ThSi2-type barium digermanide | r2SCANh | conventional cell volume (Z = 4): 338.6 Å³ | volume per atom: 28.22 Å³
trigonal CsTlBr2 [P-3m1, trigonal] | GGA-PBE | conventional cell volume: 177.2 Å³ | number of formula units Z: 1
TaNb2B6 [R-3m] | r²SCAN | conventional cell volume (hexagonal axes, Z = 3): 248.2 Å³
EuO [Fm-3m] | r²SCAN | conventional cell volume (Z = 4): 128.6 Å³
Au2BiTe [R-3m] | r2SCAN+rVV10 | conventional cell volume (hexagonal axes, 12 atoms): 292.4 Å³ | volume per atom: 24.37 Å³
hcp cadmium metal | r²SCAN | conventional cell volume (2 atoms): 44.73 Å³
monoclinic AgCuPdSn [Pm, monoclinic] | PET-OMat-S (machine-learned potential) | conventional cell volume (8 atoms): 133.6 Å³ | volume per atom: 16.70 Å³
monoclinic C11H10N2O2 [Cc, monoclinic] | r2SCAN+rVV10 | conventional cell volume (Z = 4): 933.0 Å³ | volume per atom: 9.330 Å³
cubic Mo2Ru [Fd-3m, cubic] | N12 | conventional cell volume: 368.6 Å³ | number of atoms in the cell: 24
hexagonal ZrCo5 [P6/mmm, hexagonal] | EAM (force field) | conventional cell volume: 77.45 Å³ | number of formula units Z: 1
trigonal Sn3S2Se2Te2 [P3m1, trigonal] | HSE06+D3(BJ) | conventional cell volume: 227.9 Å³ | number of atoms in the cell: 9 | volume per atom: 25.32 Å³
Li4VCO6 [C2] | MACE-MPA-0 (machine-learned potential) | conventional cell volume: 246.3 Å³ | number of formula units Z: 2
orthorhombic Ni2Ag2Sn3 [Amm2, orthorhombic] | PET-OMat-S (machine-learned potential) | conventional cell volume: 273.4 Å³ | number of atoms in the cell: 14
orthorhombic Sr2AgZn [Amm2, orthorhombic] | r²SCAN | conventional cell volume (8 atoms): 253.3 Å³
ZrV3O9 [P-1] | r2SCAN+U | conventional cell volume: 377.3 Å³ | number of formula units Z: 2 | volume per atom: 14.51 Å³
RuCuBi2O6 [R3] | HISS (remark: not the ground state; doubtful) | conventional cell volume (hexagonal axes): 403.2 Å³ | number of atoms in the cell: 30 | volume per atom: 13.44 Å³
orthorhombic Mn3Al2Si [Cmmm, orthorhombic] | GGA-PBEsol | conventional cell volume (12 atoms): 145.7 Å³
cubic Co2Ni3 [P4_132, cubic] | r²SCAN | conventional cell volume (20 atoms): 216.8 Å³ | volume per atom: 10.84 Å³
post-perovskite calcium iridate | MACE-MPA-0 (machine-learned potential) | conventional cell volume: 232.2 Å³ | number of atoms in the cell: 20
B2 PdCu [Pm-3m, cubic] | DFT-LDA | conventional cell volume (Z = 1): 25.27 Å³
rhombohedral YIn3N4 [R-3m, rhombohedral] | GGA-PBE | conventional cell volume (hexagonal axes): 327.8 Å³ | number of atoms in the cell: 24
orthorhombic Pb2AlCl7 [Pmn2_1, orthorhombic] | r2SCAN+rVV10 | conventional cell volume: 569.6 Å³ | number of formula units Z: 2
tetragonal RuNiPt6 [I4/mmm, tetragonal] | MACE-MPA-0 (machine-learned potential) | conventional cell volume: 238.9 Å³ | number of formula units Z: 2 | volume per atom: 14.93 Å³
orthorhombic MnFeGa [Pnma, orthorhombic] | r²SCAN | conventional cell volume (12 atoms): 158.5 Å³
monoclinic In2BiSbS2 [Cm, monoclinic] | rVV10 | conventional cell volume (12 atoms): 365.7 Å³
trigonal Ta4W2Ru3 [P-3m1, trigonal] | PET-MAD-S 1.6 (machine-learned potential) | conventional cell volume (9 atoms): 144.0 Å³
B2 MgSc [Pm-3m] | r²SCAN | conventional cell volume (2 atoms): 46.54 Å³ | volume per atom: 23.27 Å³
trigonal BiGaPAs [P3m1, trigonal] | GGA-PBEsol | conventional cell volume (4 atoms): 107.9 Å³
tetragonal FeSi5 [I4/mcm, tetragonal] | PET-OMat-S (machine-learned potential) | conventional cell volume: 317.8 Å³ | number of formula units Z: 4
BaNbNO2 [P4mm] | optB88-vdW | conventional cell volume (Z = 1): 74.25 Å³
cubic tin(IV) sulfide (SnS2) [Fd-3m, cubic] | PET-OMat-S+D3(BJ) (machine-learned potential) | conventional cell volume: 1104 Å³ | number of atoms in the cell: 48 | volume per atom: 22.99 Å³
B2 ScAl [Pm-3m] | r2SCAN+rVV10 | conventional cell volume: 38.04 Å³ | number of formula units Z: 1